r²SCAN gives LaPd2Pt3 (space group P6/mmm) an interband part of Im ε(ω) at a photon energy of 0.5 eV of 57, an interband part of Im ε(ω) at a photon energy of 0.75 eV of 25, an interband part of Im ε(ω) at a photon energy of 1 eV of 37, an interband part of Im ε(ω) at a photon energy of 1.25 eV of 33, an interband part of Im ε(ω) at a photon energy of 1.5 eV of 33 and an interband part of Im ε(ω) at a photon energy of 2 eV of 25.
r²SCAN predicts that YAgZn$_{11}$ intermetallic (space group C2/m) has an interband part of Im ε(ω) at a photon energy of 0.5 eV of 85, an interband part of Im ε(ω) at a photon energy of 0.75 eV of 53, an interband part of Im ε(ω) at a photon energy of 1 eV of 42, an interband part of Im ε(ω) at a photon energy of 1.25 eV of 30, an interband part of Im ε(ω) at a photon energy of 1.5 eV of 28 and an interband part of Im ε(ω) at a photon energy of 2 eV of 25.